We ran r2SCAN meta-GGA on Sr2AuIn (Amm2) and found that its bulk modulus is 33 GPa.
When Sr2PtH4 (I4/mmm) is calculated with BEEF-vdW, the bulk modulus is 38 GPa.
When tetragonal PdPtAl2 (P4/mmm, tetragonal) is calculated with HSE12s, the bulk modulus is 183 GPa.
We ran r2SCAN+rVV10 on Na3SmBr6 (R-3) and found that its bulk modulus is 19 GPa.